Calculated properties

rVV10 run on Zr4P2SeS3 (Pm) finished: formation energy from the elements = -1.48 eV per atom
DFT (PBEsol) run on Bi3 Rb3 S1 Se3 Te2 (Cm) finished: formation energy from the elements = -0.71 eV per atom
r2SCAN+SOC run on Sb2 Zr3 (R-3m) finished: formation energy from the elements = -0.57 eV per atom
MACE-MPA-0 (machine-learned potential) run on Al4 Cu1 Ru3 (Pmmm) finished: formation energy from the elements = -0.63 eV per atom
r2SCAN+rVV10 run on Rh1 Si1 Te3 (R-3) finished: formation energy from the elements = -0.32 eV per atom
r2SCAN meta-GGA run on LaRu3B2 (P6/mmm) finished: formation energy from the elements = -0.45 eV per atom
B3LYP run on Zn2HfO4 (P4122) finished: formation energy from the elements = -2.50 eV per atom
r2SCAN meta-GGA run on Mn1 O6 Pb1 Pt1 (P-31c) finished: formation energy from the elements = -1.21 eV per atom